Simulation summary

r2SCAN+U and HSE06 gives ScCrV₂O₆ [P1, #1] (remark: signs depend on the cell's orientation) a piezoelectric stress coefficient (e31) of -0.08 C/m², a piezoelectric stress coefficient (e32) of -0.07 C/m², a piezoelectric stress coefficient (e33) of -0.36 C/m², a piezoelectric stress coefficient (e34) of -0.03 C/m², a piezoelectric stress coefficient (e35) of -0.17 C/m² and a piezoelectric stress coefficient (e36) of 0.03 C/m².
r2SCAN+rVV10 and HSE06 predicts that C₁₂H₁₄CuN₄O₅ [C2, #5] (remark: signs depend on the cell's orientation) has a piezoelectric stress coefficient (e14) of 0.05 C/m², a piezoelectric stress coefficient (e16) of 0.05 C/m², a piezoelectric stress coefficient (e21) of 0.03 C/m², a piezoelectric stress coefficient (e22) of -0.13 C/m², a piezoelectric stress coefficient (e23) of -0.03 C/m² and a piezoelectric stress coefficient (e25) of 0.04 C/m².
r²SCAN gives RbAu(IO₃)₄ [C2, #5] (remark: signs depend on the cell's orientation) a piezoelectric stress coefficient (e34) of -0.41 C/m² and a piezoelectric stress coefficient (e36) of -0.18 C/m².
r2SCAN+rVV10 and r2SCAN predicts that SrCaMgAs₂ [Cmc2₁, #36] (remark: signs depend on the cell's orientation) has a piezoelectric stress coefficient (e15) of 0.05 C/m², a piezoelectric stress coefficient (e24) of 0.21 C/m², a piezoelectric stress coefficient (e31) of -0.15 C/m², a piezoelectric stress coefficient (e32) of 0.58 C/m² and a piezoelectric stress coefficient (e33) of -0.83 C/m².
r2SCAN+rVV10 and r2SCAN predicts that CuAu-ordered Ga₂SbAs [P4̄m2, #115] (remark: signs depend on the cell's orientation) has a piezoelectric stress coefficient (e15) of -0.27 C/m² and a piezoelectric stress coefficient (e31) of -0.26 C/m².
r²SCAN predicts that Sr₇CaPt₂O₁₂ [R32, #155] (remark: signs depend on the cell's orientation) has a piezoelectric stress coefficient (e11) of 0.03 C/m² and a piezoelectric stress coefficient (e14) of 0.01 C/m².
r²SCAN predicts that Sr2MgGe2O7 [P-421m] (remark: signs depend on the cell's orientation) has a piezoelectric stress coefficient (e14) of 0.14 C/m² and a piezoelectric stress coefficient (e36) of -0.09 C/m².
r2SCAN+U and HSE06 gives ZnNiMnO₄ [P4₁22, #91] (remark: signs depend on the cell's orientation) a piezoelectric stress coefficient (e14) of -0.01 C/m².
r²SCAN gives Sr₄Mg₃F₁₄ [P6̄2m, #189] (remark: signs depend on the cell's orientation) a piezoelectric stress coefficient (e11) of -0.65 C/m².
r2SCAN+rVV10 and r2SCAN predicts that In₇AlAs₈ [F4̄3m, #216] (remark: signs depend on the cell's orientation) has a piezoelectric stress coefficient (e14) of 0.07 C/m².
r2SCAN+rVV10 and r2SCAN gives ZnGa₂Te₂Se₂ [P1, #1] (remark: signs depend on the cell's orientation) a piezoelectric stress coefficient (e21) of -0.01 C/m², a piezoelectric stress coefficient (e22) of 0.02 C/m², a piezoelectric stress coefficient (e23) of 0.01 C/m², a piezoelectric stress coefficient (e24) of -0.04 C/m², a piezoelectric stress coefficient (e25) of -0.05 C/m² and a piezoelectric stress coefficient (e26) of 0.02 C/m².
r²SCAN predicts that AgInS2 [Pna21] (remark: signs depend on the cell's orientation) has a piezoelectric stress coefficient (e15) of -0.19 C/m², a piezoelectric stress coefficient (e24) of -0.19 C/m², a piezoelectric stress coefficient (e31) of -0.25 C/m², a piezoelectric stress coefficient (e32) of -0.24 C/m² and a piezoelectric stress coefficient (e33) of 0.43 C/m².
r2SCAN+U and HSE06 predicts that Mg₂FeSbO₆ [R3, #146] (remark: signs depend on the cell's orientation) has a piezoelectric stress coefficient (e11) of 0.02 C/m², a piezoelectric stress coefficient (e14) of 0.06 C/m², a piezoelectric stress coefficient (e15) of 0.40 C/m², a piezoelectric stress coefficient (e22) of 0.25 C/m², a piezoelectric stress coefficient (e31) of -0.11 C/m² and a piezoelectric stress coefficient (e33) of 0.49 C/m².
r2SCAN+rVV10 and r2SCAN predicts that Ag2SnSe2S [Cmc21] (remark: signs depend on the cell's orientation) has a piezoelectric stress coefficient (e15) of -0.17 C/m², a piezoelectric stress coefficient (e24) of -0.10 C/m², a piezoelectric stress coefficient (e31) of -0.25 C/m², a piezoelectric stress coefficient (e32) of -0.27 C/m² and a piezoelectric stress coefficient (e33) of 0.15 C/m².
r2SCAN and HSE06 predicts that Gd₃InO₆ [Cmc2₁, #36] (remark: signs depend on the cell's orientation) has a piezoelectric stress coefficient (e15) of 0.31 C/m², a piezoelectric stress coefficient (e24) of 0.54 C/m², a piezoelectric stress coefficient (e31) of -0.06 C/m², a piezoelectric stress coefficient (e32) of 0.48 C/m² and a piezoelectric stress coefficient (e33) of 0.35 C/m².
r²SCAN gives TaNiGa [F4̄3m, #216] (remark: signs depend on the cell's orientation) a piezoelectric stress coefficient (e14) of 0.23 C/m².
r²SCAN gives Zn₂(BO₃)(OH) [P2₁, #4] (remark: signs depend on the cell's orientation) a piezoelectric stress coefficient (e14) of 0.16 C/m², a piezoelectric stress coefficient (e16) of 0.02 C/m², a piezoelectric stress coefficient (e21) of -0.15 C/m², a piezoelectric stress coefficient (e22) of -0.78 C/m², a piezoelectric stress coefficient (e23) of -0.18 C/m² and a piezoelectric stress coefficient (e25) of 0.05 C/m².
r²SCAN predicts that Zn₂InTaN₄ [Pmn2₁, #31] (remark: signs depend on the cell's orientation) has a piezoelectric stress coefficient (e15) of -0.17 C/m², a piezoelectric stress coefficient (e24) of -0.30 C/m², a piezoelectric stress coefficient (e31) of -0.33 C/m², a piezoelectric stress coefficient (e32) of -0.33 C/m² and a piezoelectric stress coefficient (e33) of 0.84 C/m².
r²SCAN predicts that LiZnPS4 [I-4] (remark: signs depend on the cell's orientation) has a piezoelectric stress coefficient (e14) of -0.02 C/m², a piezoelectric stress coefficient (e15) of -0.03 C/m², a piezoelectric stress coefficient (e31) of -0.01 C/m² and a piezoelectric stress coefficient (e36) of -0.22 C/m².
r2SCAN+rVV10 and r2SCAN gives GaSeS [P1, #1] (remark: signs depend on the cell's orientation) a piezoelectric stress coefficient (e21) of -0.31 C/m², a piezoelectric stress coefficient (e22) of -0.74 C/m², a piezoelectric stress coefficient (e23) of -0.15 C/m², a piezoelectric stress coefficient (e24) of 0.27 C/m², a piezoelectric stress coefficient (e25) of 0.15 C/m² and a piezoelectric stress coefficient (e26) of -0.17 C/m².
r2SCAN+rVV10 and r2SCAN predicts that Ca₄GeSe₅ [I4, #79] (remark: signs depend on the cell's orientation) has a piezoelectric stress coefficient (e14) of 0.16 C/m², a piezoelectric stress coefficient (e15) of -0.47 C/m², a piezoelectric stress coefficient (e31) of -0.21 C/m² and a piezoelectric stress coefficient (e33) of -0.19 C/m².
r2SCAN and HSE06 predicts that Y3RuO7 [C2221] (remark: signs depend on the cell's orientation) has a piezoelectric stress coefficient (e14) of -0.20 C/m², a piezoelectric stress coefficient (e25) of 0.05 C/m² and a piezoelectric stress coefficient (e36) of -0.06 C/m².
r²SCAN gives SrCa₃Hf₄O₁₂ [Pm, #6] (remark: signs depend on the cell's orientation) a piezoelectric stress coefficient (e11) of -0.21 C/m², a piezoelectric stress coefficient (e12) of 0.10 C/m², a piezoelectric stress coefficient (e13) of 0.06 C/m², a piezoelectric stress coefficient (e15) of 0.16 C/m², a piezoelectric stress coefficient (e24) of 0.08 C/m² and a piezoelectric stress coefficient (e26) of -0.17 C/m².
r²SCAN predicts that Sr₂B₅O₉(OH)·H₂O [P1, #1] (remark: signs depend on the cell's orientation) has a piezoelectric stress coefficient (e21) of -0.15 C/m², a piezoelectric stress coefficient (e22) of 0.18 C/m², a piezoelectric stress coefficient (e23) of 0.08 C/m², a piezoelectric stress coefficient (e24) of 0.07 C/m², a piezoelectric stress coefficient (e25) of 0.05 C/m² and a piezoelectric stress coefficient (e26) of 0.05 C/m².
r2SCAN+rVV10 and r2SCAN gives Ba₂LuInSe₅ [Cmc2₁, #36] (remark: signs depend on the cell's orientation) a piezoelectric stress coefficient (e15) of 0.04 C/m², a piezoelectric stress coefficient (e24) of 0.11 C/m², a piezoelectric stress coefficient (e31) of 0.02 C/m², a piezoelectric stress coefficient (e32) of 0.27 C/m² and a piezoelectric stress coefficient (e33) of 0.10 C/m².
r²SCAN predicts that Zn5TeSe4 [R3m] (remark: signs depend on the cell's orientation) has a piezoelectric stress coefficient (e15) of 0.02 C/m², a piezoelectric stress coefficient (e22) of 0.04 C/m², a piezoelectric stress coefficient (e31) of 0.04 C/m² and a piezoelectric stress coefficient (e33) of 0.00 C/m².
r²SCAN predicts that Pb₂ZrTiO₆ [Cm, #8] (remark: signs depend on the cell's orientation) has a piezoelectric stress coefficient (e11) of 3.34 C/m², a piezoelectric stress coefficient (e12) of 1.54 C/m², a piezoelectric stress coefficient (e13) of -0.51 C/m², a piezoelectric stress coefficient (e15) of 0.74 C/m², a piezoelectric stress coefficient (e24) of -1.25 C/m² and a piezoelectric stress coefficient (e26) of 5.78 C/m².
r2SCAN+rVV10 and r2SCAN gives BaSnS₂ [Pm, #6] (remark: signs depend on the cell's orientation) a piezoelectric stress coefficient (e31) of -0.16 C/m², a piezoelectric stress coefficient (e32) of 0.02 C/m², a piezoelectric stress coefficient (e33) of -0.09 C/m² and a piezoelectric stress coefficient (e35) of -0.26 C/m².
r²SCAN predicts that Mg₃HgO₄ [Pmn2₁, #31] (remark: signs depend on the cell's orientation) has a piezoelectric stress coefficient (e15) of -0.51 C/m², a piezoelectric stress coefficient (e24) of -0.51 C/m², a piezoelectric stress coefficient (e31) of -0.66 C/m², a piezoelectric stress coefficient (e32) of -0.71 C/m² and a piezoelectric stress coefficient (e33) of 1.34 C/m².
PBEsol+U gives Nb3O5 [Cc] (remark: signs depend on the cell's orientation) a piezoelectric stress coefficient (e11) of 0.30 C/m², a piezoelectric stress coefficient (e12) of 0.01 C/m², a piezoelectric stress coefficient (e13) of 0.27 C/m², a piezoelectric stress coefficient (e15) of 0.32 C/m², a piezoelectric stress coefficient (e24) of 0.31 C/m² and a piezoelectric stress coefficient (e26) of -0.19 C/m².
r2SCAN+rVV10 and r2SCAN predicts that BiSbTeSe2 [R3m] (remark: signs depend on the cell's orientation) has a piezoelectric stress coefficient (e15) of 0.40 C/m², a piezoelectric stress coefficient (e22) of -0.22 C/m², a piezoelectric stress coefficient (e31) of 0.17 C/m² and a piezoelectric stress coefficient (e33) of 0.64 C/m².
r²SCAN predicts that MgTiNi₂Sb₂ [I4̄2d, #122] (remark: signs depend on the cell's orientation) has a piezoelectric stress coefficient (e14) of -0.16 C/m² and a piezoelectric stress coefficient (e36) of -0.14 C/m².